Calculated properties

tetragonal NpAsTe (No. 129) by r²SCAN -> conventional cell volume (6 atoms) 154.9 Å³
monoclinic TeS$_2$ (No. 5) by r²SCAN+D3(BJ) -> cell volume 162.9 Å³, number of formula units Z 2
Yb3InN (Pm-3m) by r²SCAN -> conventional cell volume 110.3 Å³, number of formula units Z 1
hexagonal PbCdTe$_2$ (No. 186) by rVV10 -> volume of the unit cell 300.3 Å³, number of formula units Z 2
monoclinic Sc$_8$RuPtPd$_4$Zn$_2$ (No. 12) by SevenNet-l3i5 (machine-learned potential) -> cell volume V (32 atoms) 581.2 Å³, volume per atom 18.16 Å³
Al1 As1 Ga2 In1 N3 (Cm, monoclinic) by GGA-PBEsol -> unit cell volume (Z = 2) 230.5 Å³, volume per atom 14.41 Å³
triclinic BaS$_2$O$_7$ (No. 1) by HSE -> conventional cell volume (Z = 1) 192.1 Å³
trigonal MgCd$_2$ZnS$_4$ (No. 156) by r²SCAN -> conventional cell volume 185.8 Å³, number of formula units Z 1
orthorhombic KMgCl$_3$ by r²SCAN -> conventional cell volume (Z = 4) 481.8 Å³
Y2Ni8SnGe (Immm) by PET-OMat-S (machine-learned potential) -> unit-cell volume 351.6 Å³, number of formula units Z 2
Zn2Si (Immm) by rVV10 (remark: doubtful: it relaxed to a cell whose proportions differ from the given one's by over 8%) -> volume of the unit cell (6 atoms) 97.89 Å³
rhombohedral Au$_8$Zn$_2$Sb (No. 167) by r²SCAN -> volume of the unit cell (hexagonal axes, 132 atoms) 2352 Å³
cubic Mn$_3$Pb (No. 221) by HSE (remark: not the ground state) -> volume of the conventional unit cell (4 atoms) 81.26 Å³
tetragonal HfNb$_3$C$_3$N (No. 99) by r²SCAN -> volume of the unit cell 91.20 Å³, number of formula units Z 1
monoclinic NaScZn$_4$P$_4$ (No. 10) by PET-OMat-S (machine-learned potential) -> cell volume V 181.4 Å³, number of formula units Z 1, volume per atom 18.14 Å³
orthorhombic AuBiF$_4$ (No. 65) by r²SCAN -> cell volume V (Z = 2) 230.0 Å³, volume per atom 19.17 Å³
monoclinic Y$_4$Sc$_2$InGaN$_8$ (No. 8) by PET-OMat-S (machine-learned potential) -> cell volume V 423.5 Å³, number of atoms in the cell 32
monoclinic WTi$_2$SnS$_8$ (No. 12) by GGA-PBEsol -> cell volume (24 atoms) 489.1 Å³
Au3TiTa3O11 (R-3c) by r²SCAN -> volume of the conventional unit cell (hexagonal axes, Z = 6) 1302 Å³
Al3BAs3Sb (P3m1) by r²SCAN+SOC -> conventional cell volume 177.4 Å³, number of formula units Z 1
Ba4CaNb3O12 (Im-3m) by r²SCAN -> volume of the conventional unit cell 577.6 Å³, number of formula units Z 2
orthorhombic SrH$_2$F$_4$ (No. 70) by SevenNet-l3i5 (machine-learned potential) -> cell volume (56 atoms) 720.6 Å³
tetragonal Nb$_2$O$_5$ (No. 139) by GGA-PBE -> unit cell volume (14 atoms) 265.4 Å³
rhombohedral LaBiAl$_2$O$_6$ (No. 155) by CHGNet 0.3.0+D3(BJ) (machine-learned potential) -> cell volume (hexagonal axes) 326.1 Å³, number of formula units Z 3